DFT results

r²SCAN+rVV10 run on tungsten sulfoselenide in P-3m1 finished: compressive thermal stress along a per unit temperature rise in a fixed cell at 300 K = 1.8 MPa/K, thermal pressure slope ∂Pth/∂T along b at 300 K = 1.8 MPa/K, ∂Pc/∂T at constant strain at 300 K = 0.58 MPa/K